First-principles data

Formula & Space group & Functional & Result \\
\hline
rhombohedral AgNO3 & R3c, #161 & r2SCAN & effective mass of holes in the a–b plane 3.3 mₑ; c-axis hole effective mass 40 mₑ \\
orthorhombic LiGe3P3 & Pmc21, #26 & r2SCAN & c-axis hole effective mass 0.26 mₑ; b-axis hole effective mass 0.70 mₑ; m*_h,a 1.2 mₑ \\
BaCaPBr & R3m & r²SCAN+rVV10 & effective mass of holes in the a–b plane 3.2 mₑ; c-axis hole effective mass 5.6 mₑ \\
Mn2Cl3F & C2/m & r²SCAN+U+rVV10 & b-axis hole effective mass 0.85 mₑ; m_h at 14° to [100] 44 mₑ \\
triclinic MoBi14O24 & P1, #1 & r2SCAN & hole effective mass m_h* at 4° from [010] 4.5 mₑ; m_h at 8° to [100] 6.6 mₑ; effective hole mass along a direction tilted 8° from the normal to the a–b plane 8.2 mₑ \\
CaMg14ZnO16 & Pmmm & r2SCAN & b-axis hole effective mass 0.85 mₑ; m*_h,a 0.88 mₑ \\
monoclinic FeMn3Cl8 & C2/m, #12 & r²SCAN+U+rVV10 & effective hole mass along a direction tilted 20° from the normal to the a–b plane 5.6 mₑ; b-axis hole effective mass 8.0 mₑ \\
rhombohedral Cu6PS5Br & R3c, #161 & r2SCAN & effective mass of holes in the a–b plane 0.85 mₑ; c-axis hole effective mass 3.1 mₑ \\
CH7N7O4 & P-1 & r²SCAN+rVV10 & hole effective mass at 22° from [111] 11 mₑ; hole effective mass at 17° from [1−1−1] 19 mₑ; hole effective mass at 9° from [11−1] 44 mₑ \\
trigonal NiBiRbCl6 & P312, #149 & r²SCAN+U+rVV10 & effective mass of holes in the a–b plane 18 mₑ; c-axis hole effective mass 23 mₑ \\
SiICl2 & C2/m & r²SCAN+rVV10 & hole effective mass at 2° from [101] 0.70 mₑ; hole effective mass at 9° from [10−1] 1.9 mₑ \\
orthorhombic Cs2SrN12 & Cmcm, #63 & r2SCAN & c-axis hole effective mass 7.3 mₑ; m*_h,a 38 mₑ \\